Mg4Sb2O9 in P-3c1, no. 165, point defect V_O, 6f site at (0.29, 0, 0.25)
functional: DD-RSH-CAM
(-1/-2) thermodynamic transition level above the valence band edge: 6.61 eV

Ni3Bi2 in Ibam, no. 72
functional: r2SCAN meta-GGA
bare plasma frequency ω_pl: 3.05 eV
r.m.s. Fermi speed: 2.82 ×10⁵ m/s
ρλ: 16.4 ×10⁻¹⁶ Ω m²
minimum unscreened plasma frequency: 2.07 eV
ω_p,max: 4.09 eV
resistivity–mean free path product along the best axis: 9.37 ×10⁻¹⁶ Ω m²

CaSeO3 in P21/m, no. 11
functional: r2SCAN meta-GGA
cell volume per atom: 13.8 Å3/atom

CuSbTeO6 in P-31c, no. 163
functional: r2SCAN+U
DOS at E_F: 0.051 per eV per atom

GaAl(BO3)2 in R-3, no. 148, electrons in the conduction band
functional: HSE06 + spin-orbit coupling
thermopower S with 1e+18 carriers/cm³ at 300 K: -530 μV/K
thermopower S with 1e+19 carriers/cm³ at 300 K: -333 μV/K
thermopower S with 1e+20 carriers/cm³ at 300 K: -148 μV/K
thermopower S with 1e+21 carriers/cm³ at 300 K: -34 μV/K

K3Mg2HgF9 in P-3m1, no. 164
functional: r2SCAN shifted to the HSE06 gap
direct-transition absorption onset at α = 1 × 10⁴ cm⁻¹: 6.48 eV
calculated excess of the optical onset over the energy gap: 0.93 eV
direct-transition absorption onset at α = 10 × 10⁴ cm⁻¹: 6.97 eV
optical absorption coefficient for vertical transitions at a wavelength of 589 nm: 0.00 per μm
ideal solar conversion efficiency of a 0.5 micron thick PV cell without phonon-assisted absorption: 0.0 %

NaNpF4 in I41/amd, no. 141
functional: r2SCAN meta-GGA
absolute local spin moment on Np including SOC: 3.38 μB

AgZn4In in F-43m, no. 216, neutral point defect V_In, simulation box of 24 atoms
functional: DFT (PBEsol)
remark: doubtful
D(E) averaged from about 0.4 eV below to about 0.4 eV above E_F: 0.302 states/eV per atom

AlTaO4 in C2/m, Ti on Ta's site
functional: r2SCAN with HSE06 band edges
photoluminescence linewidth at 300 K for recombination of a conduction-band electron with the defect in charge state 0: 0.76 eV

C15H15ClN4O4 in P-1
functional: HSE06 hybrid DFT
calculated minimum vertical gap between the valence and conduction bands: 2.18 eV
calculated band gap including spin-orbit coupling: 2.17 eV

In2Al2PAs3 in Cm, no. 8
functional: PET-OMat-S+D3(BJ) (machine-learned potential)
cell volume per atom: 24.8 Å3/atom

Te in P3121
functional: r2SCAN meta-GGA
calculated minimum vertical gap between the valence and conduction bands: 0.59 eV
expt.: band gap = 0.33 eV (hexagonal)